DFT results

Task: estimate the r2SCAN meta-GGA result for orthorhombic Co1 Cr2 S3 Se1 (Imm2, no. 44).
Answer: rms displacement at 298 K (Co, a) 0.081 Å, rms displacement at 298 K (Co, b) 0.080 Å, rms displacement at 298 K (Co, c) 0.081 Å, rms displacement at 298 K (Cr, a) 0.074 Å, rms displacement at 298 K (Cr, b) 0.074 Å and rms displacement at 298 K (Cr, c) 0.075 Å

Q: What does r2SCAN meta-GGA give for orthorhombic intermetallic La<sub>4</sub>Pd<sub>3</sub>Au (Pmm2, no. 25)?
A: The colour CIELAB (L*) is 75, the colour CIELAB (a*) is 0.00, the colour CIELAB (b*) is 7 and the colour CIELAB (C*) is 7.

Q: What does HSE06 hybrid DFT give for B on Mg's site next to Ti on Mg's site in MgO (Fm-3m) (remark: B_Mg–Ti_Mg(-3) can rearrange into a lower defect; B_Mg–Ti_Mg(-3) has rearranged away from the named sites; the host may rearrange around B_Mg–Ti_Mg(-3); some electrons of B_Mg–Ti_Mg(-3) may be the host's own; B_Mg–Ti_Mg can rearrange into a lower defect; some electrons of B_Mg(-2) may be the host's own)?
A: The binding energy (positive if they attract) (Fermi level at the conduction band's bottom) is 1.76 eV.

Task: estimate the r²SCAN+rVV10 with HSE06 band edges result for Cr on In's site in AgIn2PSe2 (I-4m2) (in the growth that favours it most) (remark: further charges may be stable).
Answer: formation energy with Fermi level at valence band top (charge 0) 1.63 eV, formation energy with Fermi level at valence band top (charge -1) 2.50 eV and formation energy with Fermi level at valence band top (charge -2) 4.22 eV

Task: estimate the r2SCAN meta-GGA result for monoclinic Ba<sub>2</sub>Cu<sub>3</sub>F<sub>10</sub> (barium copper fluoride) (C2/m, no. 12).
Answer: effective density of valence states at 300 K 1e+20 per cm³, distance to the next valence band of its spin 0.01 eV and distance to the valence top of the other spin 0.80 eV

Task: estimate the r2SCAN meta-GGA result for monoclinic ScHf<sub>5</sub>N<sub>5</sub> (scandium hafnium nitride) (C2/m, no. 12).
Answer: states at the Fermi level per eV per atom of its element (Sc 3d) 0.23, states at the Fermi level per eV per atom of its element (Hf 5d) 0.56 and states at the Fermi level per eV per atom of its element (N 2p) 0.086

Q: What does r2SCAN meta-GGA give for TaRhPt (Imm2)?
A: The elastic constant (C44) is 155 GPa, the elastic constant (C55) is 63.6 GPa and the elastic constant (C66) is 144 GPa.

Q: What does r²SCAN+rVV10 give for triclinic C<sub>15</sub>H<sub>13</sub>N<sub>3</sub>OS<sub>2</sub> (P-1, no. 2)?
A: The field gradient Vzz (O) is -15.7 ×10²¹ V/m², the field gradient's asymmetry (O) is 0.12, the quadrupole coupling size (O) is 9.72 MHz and the highest NQR line (O) is 2.91 MHz.

Q: What does DFT (PBEsol) give for monoclinic Ga1 In2 P1 Sb2 (Cm, no. 8)?
A: The highest zone-centre vibration of the computed cell is 333.6 cm⁻¹.

Q: What does r²SCAN+rVV10 give for melt-quenched amorphous Si<sub>28</sub>Te<sub>65</sub>Se<sub>7</sub> (remark: a learned potential made the glass)?
A: The density is 4.457 g/cm³, the Young's modulus is 15.138 GPa, the mean coordination is 2.580, the mean bond length is 2.545 Å and the formation energy is -0.014 eV/atom.

Q: What does r²SCAN+rVV10 give for the 119Sn Mössbauer spectrum of monoclinic Fr2 Se2 Sn1 Te1 (C2/m, no. 12)?
A: The isomer shift against CaSnO3 or SnO2 (Sn) is 1.61 mm/s, the quadrupole splitting (Sn) is 1.19 mm/s, the field gradient Vzz (Sn) is -13.1 ×10²¹ V/m² and the field gradient's asymmetry (Sn) is 0.79.

Q: What does r2SCAN meta-GGA give for monoclinic LaYMn<sub>2</sub>Si<sub>4</sub> (lanthanum yttrium manganese silicide) (Pm, no. 6)?
A: The bulk modulus is 91 GPa.

Q: What does r2SCAN meta-GGA give for Sr3Au2Si4 (C2/m)?
A: The mean Bader charge (Sr) is 1.42 e, the mean Bader charge (Au) is -1.39 e and the mean Bader charge (Si) is -0.37 e.

Task: estimate the r²SCAN+rVV10 result for trigonal AgCu<sub>2</sub>Se<sub>2</sub> (silver copper selenide) (P-3m1, no. 164).
Answer: interband ε2 (3 eV) 8.6 and interband ε2 (5 eV) 8.5

Q: What does r²SCAN+U give for monoclinic SrCoRuO<sub>5</sub> (strontium cobalt ruthenium oxide) (C2/c, no. 15)?
A: The net moment is 0.12 μB/atom.

Q: What does r2SCAN meta-GGA give for orthorhombic Sc<sub>5</sub>Sn<sub>2</sub>Si<sub>2</sub> (scandium tin silicide) (Cmce, no. 64)?
A: The shear modulus is 40.6 GPa, the Young's modulus is 104 GPa, the Poisson ratio is 0.28, the density is 4.46 g/cm³, the hydrostatic bulk modulus is 78.7 GPa and the universal anisotropy index is 0.54.

Task: estimate the r2SCAN meta-GGA result for orthorhombic Ru<sub>2</sub>Si (ruthenium silicide) (Pnma, no. 62).
Answer: rms displacement along one axis at 298 K (Ru) 0.059 Å and rms displacement along one axis at 298 K (Si) 0.073 Å

Task: estimate the r2SCAN meta-GGA result for tetragonal intermetallic YHf<sub>2</sub>Pt<sub>2</sub> (I4/mmm, no. 139).
Answer: states at Fermi level with spin-orbit coupling 0.68 per eV per atom and cohesive energy with spin-orbit coupling 6.28 eV/atom

Task: estimate the r2SCAN meta-GGA result for tetragonal B1 Ge2 Ru2 Y1 (P4/mmm, no. 123).
Answer: absorption of a small sphere in water (400 to 700 nm) 15 μm²/μm³ and absorption of a small sphere in water (700 to 1350 nm) 7.1 μm²/μm³

Q: What does HSEsol give for bcc argon (Im-3m, no. 229) (remark: doubtful)?
A: The hole mass (harmonic mean over directions) is 3.660 m_e.

Q: What does r2SCAN meta-GGA give for tetragonal Ba3 F1 Ga1 O4 (I4/mcm, no. 140) (remark: doubtful)?
A: The mean electron mass is 0.43 m_e.

Task: estimate the HSE06 hybrid DFT result for a (110) slab of orthorhombic intermetallic La<sub>3</sub>RhAu (Cmcm, no. 63) (film 11.7 angstroms in thickness).
Answer: density of states within about 0.2 eV of the Fermi level 0.807 states/eV per atom

Q: What does r²SCAN+rVV10 give for triclinic C<sub>24</sub>H<sub>24</sub>N<sub>4</sub>O<sub>4</sub>Si (P-1, no. 2)?
A: The volume is 9.4 Å³/atom.

Q: What does r2SCAN meta-GGA give for monoclinic intermetallic Sc<sub>4</sub>Ru<sub>2</sub>In<sub>5</sub> (P2/m, no. 10)?
A: The permittivity at 633 nm (ε1) is -4.3 and the permittivity at 633 nm (ε2) is 17.